[r2SCAN+U] Sr3CoTa2O9 (P-3m1, trigonal) (remark: has imaginary modes; without LO-TO splitting): highest optical phonon frequency at Γ = 875 cm^-1
[r2SCAN] M'-YTaO4 (P2/c), -2% biaxial strain in the (100) plane (remark: without LO-TO splitting): highest optical phonon frequency at Γ = 821 cm^-1 [experimental value: unstrained YTaO4 (M' (modified monoclinic), P2/c): highest zone-centre phonon 818 cm⁻¹ (powder, Raman-active modes only, Raman spectroscopy)]
[PBEsol] Y2Pt2In (Immm, orthorhombic) (remark: without LO-TO splitting): highest optical phonon frequency at Γ = 186 cm^-1
[PBEsol] Ir2PdGa3 (P4/mmm, tetragonal), +1.5% shear strain between [100] and [001] (remark: without LO-TO splitting): highest optical phonon frequency at Γ = 246 cm^-1
[PET-OMAD-S (machine-learned potential)] V3Mo4 (R-3, rhombohedral) (remark: without LO-TO splitting): highest optical phonon frequency at Γ = 293 cm^-1
[r2SCAN] Ga2PSb (P-4m2) (remark: without LO-TO splitting): highest optical phonon frequency at Γ = 328 cm^-1
[PET-MAD-S 1.6 (machine-learned potential)] La4Pd2Zn2BC (I4/mmm), +1.2% uniaxial strain along [100] (remark: without LO-TO splitting): highest optical phonon frequency at Γ = 759 cm^-1
[SOGGA] SrGeH6 (R-3m, rhombohedral) (remark: without LO-TO splitting): highest optical phonon frequency at Γ = 1701 cm^-1
[SevenNet-0 (machine-learned potential)] Pd2AgZn6 (P-62m) (remark: without LO-TO splitting): highest optical phonon frequency at Γ = 172 cm^-1
[PET-OMat-S (machine-learned potential)] A15 V3Pb (remark: without LO-TO splitting): highest optical phonon frequency at Γ = 229 cm^-1
[r2SCAN] Ga5Al2P3Sb4 (R3m, rhombohedral), at 3 GPa (remark: without LO-TO splitting): highest optical phonon frequency at Γ = 458 cm^-1
[HSE06] ScZr4In (Cmmm, orthorhombic) (remark: without LO-TO splitting): highest optical phonon frequency at Γ = 216 cm^-1